Simulation summary

Within r2SCAN, K2Pb2O3 (No. 199) is found to have an ε(0) of 9.7.
F on O's site in K2ZrSi3O9 (P63/m) (site 12i at 0.02 0.76 0.62, in the growth that favours it most) was studied in r2SCAN with HSE06 band edges, where its formation energy (charge +1, Fermi level at VBM) equals -3.32 eV, its formation energy (charge 0, Fermi level at VBM) equals 2.51 eV, its formation energy (charge -1, Fermi level at VBM) equals 6.95 eV and its formation energy (charge -2, Fermi level at VBM) equals 13.86 eV.
MnPdTiSe4 (No. 8) was studied in r2SCAN, where its magnitude of e²qQ/h at the Ti site equals 16.2 MHz and its Ti NQR frequency ν_NQR (highest line) equals 3.46 MHz.
Within r2SCAN, Sc4O (No. 64) (remark: without LO-TO splitting) is found to have a maximum zone-center phonon frequency (no LO-TO splitting) of 376 cm^-1.
NbSe2 (No. 166) was studied in r2SCAN+rVV10, where its energy per unit area required to peel a layer from the bulk equals 22.5 meV/Å^2, its exfoliation energy per atom equals 79 meV atom⁻¹, its exfoliation energy for a more favorable stacking order equals 25.0 meV/Å^2, its single-layer electronic density of states at the Fermi energy equals 0.47 per eV per atom and its Φ_monolayer equals 5.10 eV.
Within PBEsol, VCoGe (P63/mmc) (-0.8% biaxial strain in the (0001) plane) is found to have an elastic strain energy of 2.243 meV atom⁻¹ and a half-trace of the in-plane stress tensor (compression negative) of -3.612 GPa.
Hf3Te (I-4) was studied in r2SCAN, where its incompressibility equals 122 GPa.
ordered Sn0.5Ge2.5Pb (No. 25) was studied in r2SCAN, where its maximum distance from Pb to its first-shell neighbors equals 2.864 Å.
Within r2SCAN, YAlSe2Cl2 (No. 13) is found to have an incompressibility of 12 GPa.
Within r2SCAN, LaMg2Bi2 (No. 164) is found to have a density ρ of 6.50 g/cm³, an E_hull (compound itself excluded from the hull) of 51 meV atom⁻¹, an E_coh of 3.03 eV per atom and a D(EF) of 0.52 per eV per atom.
Within HSE06, Sr2PtScO6 (No. 225) is found to have a theoretical spin-resolved band gap (one channel) of 4.10 eV.
La3BiO3 (No. 12) was studied in r2SCAN with spin–orbit coupling (remark: The undoped crystal's own electrons and holes change the coefficient by 10 μV/K or more up to 10¹⁸ per cm³ at 600 K and up to 10¹⁹ at 900 K, and the second set's often at heavier doping and lower temperature too. Those values hang on the gap, and on giving electrons and holes the same relaxation time. r2SCAN usually makes a gap too narrow. HSE06 gives these bands a gap of 0.89 eV), where its undoped conductivity σ divided by scattering time τ at 600 K equals 0.022 ×10¹⁸ per Ω m s and its undoped conductivity σ divided by scattering time τ at 900 K equals 0.37 ×10¹⁸ per Ω m s.
Within r2SCAN+rVV10, Fm-3m Au(110) on Cmc21 BaMgF4(010) is found to have a shortest nearest-neighbor distance across the interface of 2.52 Å and an interface dipole of 0.75 eV.
Within HSE06, ErAgSi (P-62m) is found to have a relaxation-time-normalized electrical conductivity of the undoped crystal parallel to the a axis at 300 K of 23 ×10¹⁸ per Ω m s, a relaxation-time-normalized electrical conductivity of the undoped crystal parallel to the a axis at 600 K of 25 ×10¹⁸ per Ω m s, a relaxation-time-normalized electrical conductivity of the undoped crystal parallel to the a axis at 900 K of 29 ×10¹⁸ per Ω m s, an undoped electrical conductivity over relaxation time along the c axis at 300 K of 76 ×10¹⁸ per Ω m s, an undoped electrical conductivity over relaxation time along the c axis at 600 K of 82 ×10¹⁸ per Ω m s and an undoped electrical conductivity over relaxation time along the c axis at 900 K of 90 ×10¹⁸ per Ω m s.
BiPtS (P213) was studied in r2SCAN, where its shear modulus of elasticity equals 36.0 GPa, its modulus of elasticity in tension equals 97.0 GPa, its Poisson coefficient equals 0.35, its density ρ equals 11.3 g/cm³, its bulk modulus B equals 105 GPa and its universal anisotropy index (5G_V/GR + KV/KR − 6) equals 0.10.
Within r2SCAN, Y2(CO3)3 (I213) is found to have an E above hull of 0.0 meV atom⁻¹, an E_coh of 6.48 eV per atom and a density ρ of 3.13 g/cm³.
Hole carriers in Sr2(NO3)(OH)3 (No. 189) was studied in r2SCAN with spin–orbit coupling (remark: The holes are so heavy that they may hop rather than move in bands, which the calculation assumes), where its Seebeck coefficient at 600 K and a carrier concentration of 1e+18 cm⁻³ equals 856 uV/K, its Seebeck coefficient at 600 K and a carrier concentration of 1e+19 cm⁻³ equals 657 uV/K, its Seebeck coefficient at 600 K and a carrier concentration of 1e+20 cm⁻³ equals 459 uV/K and its Seebeck coefficient at 600 K and a carrier concentration of 1e+21 cm⁻³ equals 262 uV/K.
Within Ziman's formula (on r2SCAN's electron-phonon coupling, with PBEsol's spin-orbit correction), Pt3TeSe2 (P-3m1) (spin-orbit: if heavy) is found to have a r2SCAN phonon-limited temperature coefficient of resistivity α at 300 K with any correction for spin-orbit coupling of 0.351 % per K.
Within r2SCAN+rVV10, Rb3K3MgI8 (R-3m) is found to have a volume per atom of 47.0 Å3/atom.
wadeite-type Rb2ZrSi3O9 was studied in r2SCAN shifted to the HSE06 gap, where its optical absorption edge at 1 μm⁻¹ (direct transitions only) equals 6.97 eV, its theoretical optical absorption onset relative to Eg equals 0.31 eV, its optical absorption edge at 10 μm⁻¹ (direct transitions only) equals 7.15 eV, its optical absorption coefficient for vertical transitions at a wavelength of 589 nm equals 0.00 per μm and its ideal solar cell efficiency for a 0.5 μm thick absorber with direct absorption only equals 0.0 %.
Within r2SCAN, Zn3P2 (No. 206) is found to have a n(Zn 3d) per atom summed over filled states of 10, a centroid of the occupied Zn 3d PDOS (E_VBM = 0) of -7.49 eV, a n(P 3p) per atom summed over filled states of 4.8 and a centroid of the occupied P 3p PDOS (E_VBM = 0) of -3.23 eV.
cubic Y2O3 (No. 206) was studied in r2SCAN, where its incompressibility equals 149 GPa. In experiments on it, the bulk modulus is 145 GPa.
VRh3 (No. 59) was studied in r2SCAN, where its absorption cross section per unit volume of a small sphere in water from 400 to 700 nm equals 5.7 μm²/μm³ and its absorption cross section per unit volume of a small sphere in water from 700 to 1350 nm equals 2.1 μm²/μm³.
La3Mg2Pt3In (No. 38) was studied in r2SCAN, where its Fermi-level density of states equals 0.67 per eV per atom.